DFT (PBEsol) predicts that LaMnZn2 [P4/mmm] has a cell volume V (Z = 1) of 73.27 Å³ and a volume per atom of 18.32 Å³.

DFT (r2SCAN) gives CdZnTeS [R3m] a cell volume V (hexagonal axes) of 322.9 Å³, a number of formula units Z of 3 and a volume per atom of 26.91 Å³.